orthorhombic Ba1 Li2 Te2 (Pnma, No. 62) was studied in r2SCAN meta-GGA, where its conventional cell volume equals 589.0 Å³ and its number of atoms in the cell equals 20. Within CHGNet 0.3.0 (machine-learned potential), rock-salt MoN is found to have a conventional cell volume (Z = 4) of 82.72 Å³. Within DFT (PBEsol), orthorhombic Ba2 K1 O5 Sb1 (Immm, No. 71) is found to have a conventional cell volume of 312.0 Å³ and a number of formula units Z of 2. rhombohedral Ca3 Ni1 O6 V1 (R-3c, No. 167) was studied in DFT (PBEsol) (remark: doubtful), where its conventional cell volume (hexagonal axes, 66 atoms) equals 752.0 Å³. trigonal Mg1 O4 Zn3 (P3m1, No. 156) was studied in DFT-LDA, where its conventional cell volume equals 92.15 Å³ and its number of formula units Z equals 1. cubic La4 P1 Se3 (Pm-3m, No. 221) was studied in DFT (PBEsol), where its conventional cell volume (Z = 1) equals 216.4 Å³. tetragonal Bi1 Ca2 O1 Sb1 Sr2 (I4mm, No. 107) was studied in SevenNet-l3i5+D3(BJ) (machine-learned potential), where its conventional cell volume equals 387.2 Å³, its number of formula units Z equals 2 and its volume per atom equals 27.65 Å³. NaAuS2 (Cmcm) was studied in HSE06 hybrid DFT, where its conventional cell volume equals 417.6 Å³, its number of formula units Z equals 4 and its volume per atom equals 26.10 Å³. HfRhGe (Pnma) was studied in DFT (PBEsol), where its conventional cell volume (Z = 4) equals 192.9 Å³. Within PBEsol+U, tetragonal Li1 O4 P1 Zn1 (I-4, No. 82) is found to have a conventional cell volume of 163.1 Å³, a number of atoms in the cell of 14 and a volume per atom of 11.65 Å³. ScZnAlO4 (R3m) was studied in DFT-LDA, where its conventional cell volume (hexagonal axes) equals 220.5 Å³ and its number of formula units Z equals 3. trigonal Ba3 Lu2 Mo1 O9 (P-3m1, No. 164) was studied in r2SCAN meta-GGA, where its conventional cell volume equals 224.2 Å³ and its number of atoms in the cell equals 15. Mn4Nb2O9 (P-3c1) was studied in PBE+U, where its conventional cell volume (30 atoms) equals 365.4 Å³. Within AM05, Ca3YNP2 (Immm) is found to have a conventional cell volume (Z = 2) of 305.2 Å³. tetragonal Pd2 S1 Se1 (P-4m2, No. 115) was studied in r²SCAN+rVV10, where its conventional cell volume equals 80.08 Å³, its number of formula units Z equals 1 and its volume per atom equals 20.02 Å³. cubic Li1 Mg1 Pd1 Zn1 (F-43m, No. 216) was studied in DFT (PBEsol), where its conventional cell volume (Z = 4) equals 236.3 Å³. Within DFT (PBE), rutile MgF$_{2}$ is found to have a conventional cell volume (Z = 2) of 68.46 Å³. Li2TeF6 (P-31m) was studied in AM05, where its conventional cell volume equals 106.1 Å³, its number of formula units Z equals 1 and its volume per atom equals 11.79 Å³. Within HSE06 hybrid DFT, tetragonal Nb1 Zr1 (P4/nmm, No. 129) is found to have a conventional cell volume (Z = 2) of 82.11 Å³. Within PBE0, MgSi4(CN2)3N4 (P2) is found to have a conventional cell volume (36 atoms) of 481.3 Å³ and a volume per atom of 13.37 Å³. SrPtO3 (Cmcm) was studied in r²SCAN+D3(BJ)-ATM, where its conventional cell volume (Z = 4) equals 247.4 Å³. Within r2SCAN meta-GGA, monoclinic Ge2 Pt1 (P2$_{1}$/c, No. 14) is found to have a conventional cell volume of 221.0 Å³, a number of atoms in the cell of 12 and a volume per atom of 18.41 Å³. cubic Ca1 Co1 H6 Na1 (F-43m, No. 216) was studied in r2SCAN meta-GGA, where its conventional cell volume (Z = 4) equals 334.7 Å³ and its volume per atom equals 9.297 Å³. Ti2MoAl (P4/mmm) was studied in DFT-LDA, where its conventional cell volume (Z = 1) equals 60.91 Å³.